First-principles data

Crystal	Space group	System	Functional	Remark	Result	measured
SnPt3S8	P2/m	sheet, 3 layers	rVV10	-	cleavage energy 0.46 J/m^2	-
La4O4SeS2	Amm2	-	r²SCAN	-	enthalpy of formation -3.14 eV/atom	-
Ca2CoO6Ti	P21/c	-	r2SCAN+U	-	single-crystal elastic constant C11 312 GPa; single-crystal elastic constant C12 134 GPa; single-crystal elastic constant C13 137 GPa; single-crystal elastic constant C22 307 GPa; single-crystal elastic constant C23 119 GPa; single-crystal elastic constant C33 324 GPa	-
Ac4Bi2N2S	C2/m	-	r2SCAN+rVV10	-	αs (opaque sample) 70 %; fraction of daylight transmitted by a 10-nm-thick film 50 %; hyperbolic bandwidth 0.06 eV; average imaginary part of the interband relative permittivity (800–2500 nm) 2.5	-
MgZnZr	I4mm	-	r²SCAN	-	modulus of rigidity 43.6 GPa; modulus of elasticity 109 GPa; transverse contraction ratio 0.25; mass density 5.17 g/cc; bulk modulus under hydrostatic loading 73.0 GPa; AU 1.2	-
Sb4Th3	I-43d	-	r2SCAN + SOC	The undoped crystal's own electrons and holes change the coefficient by 10 μV/K or more up to 10¹⁹ per cm³ at 300 K, up to 10²⁰ at 600 K and up to 10²⁰ at 900 K, and the second set's often at heavier doping and lower temperature too. Those values hang on the gap, and on giving electrons and holes the same relaxation time. r2SCAN usually makes a gap too narrow. HSE06 gives these bands a gap of 0.07 eV	intrinsic carrier concentration ni at T = 300 K 2.7e+18 cm⁻³; intrinsic carrier concentration ni at T = 600 K 2.3e+19 cm⁻³; intrinsic carrier concentration ni at T = 900 K 6.9e+19 cm⁻³	-
As2KO7Rh	P-1	-	r²SCAN	-	As 4p electron count per atom (filled states) 1.2; centroid of the occupied As 4p PDOS (E_VBM = 0) -6.30 eV; O 2p electron count per atom (filled states) 4.9; centroid of the occupied O 2p PDOS (E_VBM = 0) -4.09 eV	-
Al2Ti6Zn	C2/m	-	r²SCAN	-	avg. Bader vol. (Ti) 14.2 Å^3; avg. Bader vol. (Zn) 19.5 Å^3; avg. Bader vol. (Al) 21.2 Å^3	-
CoCuP	F-43m	-	r²SCAN	-	mean atomic volume 12.1 Å³/atom	-
Ag2KS4Sb	I-42m	-	r2SCAN+rVV10	-	mass density 4.26 g/cc; formation energy with respect to competing phases 8 meV/atom; cohesion energy 3.27 eV/atom	-
hematite (Fe2O3)	-	-	r2SCAN+U	-	calculated minimum direct band gap 2.46 eV	smallest direct gap = 2.58 eV (corundum, photoelectrochemical spectral response)
TeSe2	P-3m1	holes	HSE06 + SOC	-	900 K Seebeck coefficient when doped to 1e+18 carriers per cubic centimeter 10 uV/K; 900 K Seebeck coefficient when doped to 1e+19 carriers per cubic centimeter 106 uV/K; 900 K Seebeck coefficient when doped to 1e+20 carriers per cubic centimeter 311 uV/K; 900 K Seebeck coefficient when doped to 1e+21 carriers per cubic centimeter 168 uV/K	-
C2K2NiO6	R-3m	-	r2SCAN+U	-	calculated band gap 3.21 eV	-
AgS4SnTe	Imma	-	r²SCAN	-	Ag-site Vzz 2.14 ×10²¹ V/m²; Ag-site field-gradient asymmetry parameter 0.65; Sn-site Vzz -1.63 ×10²¹ V/m²; Sn-site field-gradient asymmetry parameter 0.91; Te-site Vzz -27.4 ×10²¹ V/m²; Te-site field-gradient asymmetry parameter 0.23	-
CGaHf2	R-3m	-	mBEEF	-	mean atomic volume 15.8 Å³/atom	-
AlCr3S8Zn2	R-3m	-	r²SCAN	-	vibrational Helmholtz energy A_vib at 50 K 47 meV/atom; vibrational Helmholtz energy A_vib at 100 K 45 meV/atom; vibrational Helmholtz energy A_vib at 200 K 34 meV/atom; vibrational Helmholtz energy A_vib at 298 K 14 meV/atom; vibrational Helmholtz energy A_vib at 600 K -88 meV/atom; vibrational Helmholtz energy A_vib at 1000 K -282 meV/atom	-
InPd9Sc2	P4/mmm	-	r²SCAN	-	R(450 nm) 67 %; R(550 nm) 60 %; R(633 nm) 54 %; R(650 nm) 53 %	-
AgO15V6	P-1	-	r2SCAN+U	-	avg. Bader vol. (Ag) 18.3 Å^3; avg. Bader vol. (V) 6.7 Å^3; avg. Bader vol. (O) 13.4 Å^3	-
PaPu2Zn6	R-3m	-	r²SCAN	-	ε2 at 3 eV excluding the intraband (Drude) term 15; ε2 at 5 eV excluding the intraband (Drude) term 7.6	-
BaMgSn	Pnma	-	r²SCAN	-	vibrational Helmholtz energy A_vib at 50 K 21 meV/atom; vibrational Helmholtz energy A_vib at 100 K 14 meV/atom; vibrational Helmholtz energy A_vib at 200 K -13 meV/atom; vibrational Helmholtz energy A_vib at 298 K -52 meV/atom; vibrational Helmholtz energy A_vib at 600 K -214 meV/atom; vibrational Helmholtz energy A_vib at 1000 K -490 meV/atom	-
MgS3Zn2	I-4m2	at 3 GPa	r²SCAN	-	cell parameter a 3.818 angstrom; lattice constant c 16.27 angstrom; mass density 3.518 g/cc; average nearest-neighbor distance 2.328 angstrom; minimum distance from S to its nearest neighbors 2.313 angstrom; longest S–neighbour distance in the first coordination sphere 2.396 angstrom	-
Fe2O9Sr3Y	P-3m1	-	r2SCAN+U	metallic, and in good metals electrons carry most of the heat	Pugh's ratio B/G 1.89; longitudinal sound velocity vL 6.52 km/s; vt 3.63 km/s; mean sound velocity vm 4.04 km/s; Debye temperature 517 K; κL,min 1.4 W m⁻¹ K⁻¹	-
FeTa4W3	Pmmm	-	r²SCAN	-	resistivity–mean free path product along the worst axis 20.6 ×10⁻¹⁶ Ω m²	-
Ga4MgO7	C2/c	-	r²SCAN	-	mean atomic volume 12.3 Å³/atom	-